formula, symmetry, system, experimental value, theory, remark, result
Ba2ScBiN6, P4/mmm, 1 + 1 superlattice, -, HISS, "doubtful: the cells may be in different spin or electronic states, so their differences needn't come from the stated change", V/N 15.9 Å³/atom
La3MnPd12, P4/mmm, -, -, r²SCAN, -, calculated energy band gap 0.00 eV
Cu2MgGeSe4, I-42m, electrons as charge carriers, -, r2SCAN + spin-orbit coupling, "The undoped crystal's own electrons and holes change the coefficient by 10 μV/K or more up to 10¹⁸ per cm³ at 600 K and up to 10¹⁹ at 900 K, and the second set's often at heavier doping and lower temperature too. Those values hang on the gap, and on giving electrons and holes the same relaxation time. r2SCAN usually makes a gap too narrow. HSE06 gives these bands a gap of 1.15 eV", highest power factor normalised by the relaxation time at 300 K 3.9 ×10¹⁰ W/(m K² s); highest power factor normalised by the relaxation time at 600 K 13 ×10¹⁰ W/(m K² s); highest power factor normalised by the relaxation time at 900 K 23 ×10¹⁰ W/(m K² s)
AgAlSiSe4, I-4, vacancy on the Si sublattice, -, r2SCAN+rVV10 with HSE06 band edges, further charges may be stable, zero-phonon line for electron capture in charge state 0 1.72 eV; E_rel (e⁻ capture at q = 0) 0.90 eV; avg. phonon energy (e⁻ capture at q = 0) 17 meV; lower-bound estimate of the Huang–Rhys parameter S for electron trapping in charge state 0 52.4; classical electron capture barrier for charge state 0 0.19 eV; emission maximum assuming radiative electron capture by a center of charge 0 0.82 eV
Bi2STeCl2, P3m1, -1% [0001] uniaxial strain, -, HSE06+D3, -, calculated minimum direct energy gap 1.716 eV
Cd7HgSeTe7, R3m, -, -, Stillinger-Weber (force field), without LO-TO splitting, highest optical phonon frequency at Γ 232 cm⁻¹
Si(NH3)2F4·2NH3, Cmce, -, -, r2SCAN + spin-orbit coupling, -, SOC-induced valence-band spin splitting 0.00 meV; k-linear spin-splitting coefficient of the valence band 0.00 eV Å; conduction band spin-splitting energy 0.00 meV; spin-splitting coefficient α_CB 0.00 eV Å
Mg3N2 (magnesium nitride), R-3c, pressure: 8 GPa, "Mg3N2 (anti-bixbyite, Ia-3) at ambient pressure: band gap 2.8 eV", mTASK, -, calculated minimum direct energy gap 3.138 eV
K3Au3Sb2, R-3m, "K vacancy, site 6c at 0 0 0.42, in the growth that favours it most", -, r2SCAN+rVV10 with HSE06 band edges, -, formation energy (E_F = E_g/2) 0.58 eV
Zr7Cr6, R-3m, -, -, PBEsol+DMFT, -, maximum long-time d-shell magnetic moment in the paramagnetic phase 0.501 Bohr magnetons; largest unscreened (instantaneous) d-shell local moment 2.177 Bohr magnetons; quasiparticle mass enhancement 1.312
"a-Ta–Ti–Zr–Si–O (19.3 at.% Ta, 3.9 at.% Ti, 3.6 at.% Zr, 3.3 at.% Si and 69.9 at.% O)", -, -, -, r2SCAN+rVV10, a learned potential made the glass, mass density 6.475 g/cc; E-modulus 97.482 GPa; average cation CN 5.565; bond length averaged over all bonds 1.952 Å; ΔE_f -3.114 eV per atom
YCuZnAl2, I4mm, -, -, PET-OMat-S (machine-learned potential), -, V/N 18.0 Å³/atom